When strontium tin germanide (Sr2SnGe3) (Pnma) is calculated with r²SCAN, the energy above the convex hull is 65 meV/atom, the cohesive energy Ec is 3.60 eV atom⁻¹, the density of states at the Fermi energy is 0.26 per eV per atom, the Sommerfeld parameter γ from the bare DOS at EF is 3.60 mJ/(mol K²), the density is 5.19 g cm⁻³ and the ΔEf with SOC is -0.515 eV atom⁻¹.